DFT results

Calculations on Sr2Sb2O7 (C2/m, no. 12) with HSE06+BSE yield a binding energy of the lowest direct exciton of 1.313 eV, an energy of the lowest bright exciton of 3.261 eV and a refractive index at 589 nm with excitons of 1.877.
With B1WC, we obtain for Mg2SnTe2Se2 (P2, no. 3) (pressure: 6 GPa) a calculated smallest direct gap of 0.673 eV.
With LDA, we obtain for Pb3SiC (Ima2, no. 46) (remark: doubtful: it includes the strain energy of another functional's geometry) an energy of formation of 0.51 eV/atom.
With HSE06, we obtain for Hf5Cr (Cmmm) an energy of formation of 0.26 eV/atom.
Calculations on the Al0.9375In0.0625P/GaP0.4375As0.5625 interface, strained to Al0.9375In0.0625P (001) with HSE06+SOC yield an electron barrier from the first layer into the second of 0.572 eV, a hole barrier from the first layer into the second of -0.922 eV, a calculated first layer's gap of 2.228 eV and a calculated second layer's gap of 1.877 eV.
Calculations on Eu2Cu5Al5 (Pmmm, no. 47) with r²SCAN yield a resistivity times mean free path along worst axis of 18.8 ×10⁻¹⁶ Ω m².
With r²SCAN, we obtain for FeCoNiIr (Pmmm, no. 47) a sizes of spin moments (with spin-orbit coupling, Fe) of 3.15 μB, a sizes of spin moments (with spin-orbit coupling, Co) of 1.99 μB, a sizes of spin moments (with spin-orbit coupling, Ni) of 0.69 μB, a sizes of spin moments (with spin-orbit coupling, Ir) of 0.62 μB and a net spin moment (with spin-orbit coupling) of 6.19 μB per formula unit.
With r²SCAN+rVV10, we obtain for V_Se^0 in KLaTeSe (R3m, no. 160) (Se-rich conditions) a defect formation energy of 5.15 eV.